DFT results

According to r2SCAN meta-GGA, BiZr7W16O64 [R3] has a magnetic moment of 0.00 μB per formula unit.
According to r2SCAN meta-GGA, LaPt$_{2}$Ag$_{3}$ [P6/mmm, No. 191] has a magnetic moment of 0.00 μB per formula unit.
According to LDA (VWN), SmIr2Si2 [I4/mmm] (remark: other calculations of this phase find no net moment) has a magnetic moment of 5.68 μB per formula unit.
At the r2SCAN meta-GGA level, ThPb [Cmcm, No. 63] shows a magnetic moment of 0.00 μB per formula unit.
According to r2SCAN meta-GGA, RhH2 [P63mc] has a magnetic moment of 0.00 μB per formula unit.
According to vdW-DF-C09, Ca$_{5}$VO$_{6}$ [C2/m, No. 12] (remark: not the ground state) has a magnetic moment of 3.0 μB per formula unit.
At the HSE06+D3 level, Ga$_{3}$Se$_{2}$S [C2/m, No. 12] shows a magnetic moment of 0.00 μB per formula unit.
According to r2SCAN meta-GGA, Sr$_{5}$Si$_{2}$N$_{6}$ [P2$_{1}$2$_{1}$2$_{1}$, No. 19] has a magnetic moment of 0.00 μB per formula unit.
According to r2SCAN meta-GGA, Co$_{2}$NiAl [P4/mmm, No. 123] (remark: other calculations of this phase find no net moment) has a magnetic moment of 3.08 μB per formula unit.
According to r2SCAN meta-GGA, W$_{4}$MoO$_{12}$ [C2/m, No. 12] has a magnetic moment of 0.53 μB per formula unit.
At the PBE+U level, VBiO$_{2}$F$_{2}$ [C2/c, No. 15] shows a magnetic moment of 0.00 μB per formula unit.
At the r2SCAN+rVV10 level, La2CI2 [R-3m] shows a magnetic moment of 0.00 μB per formula unit.